r2SCAN run on Rh3Sb in Pm-3m finished: Im ε_inter at ħω = 0.5 eV = 17, Im ε_inter at ħω = 0.75 eV = 20, Im ε_inter at ħω = 1 eV = 34, Im ε_inter at ħω = 1.25 eV = 30, Im ε_inter at ħω = 1.5 eV = 45, Im ε_inter at ħω = 2 eV = 52
r2SCAN+rVV10 run on Sr2Au4GeSb3 in P-4m2 finished: real part of the dielectric function at 633 nm = 3.7, ε″(633 nm) = 16
r2SCAN+rVV10 run on laurionite-type Ba(OH)I, (001) facet, outermost layer I, subsurface H finished: E_surf = 0.34 J/m2
PBEsol on HSE06 bands run on hexagonal BN, electrons (remark: The power factor isn't converged with the carriers' mesh of wavevectors) finished: a-axis conductivity mass at 300 K = 0.45 mₑ, c-axis conductivity mass at 300 K = 2.6 mₑ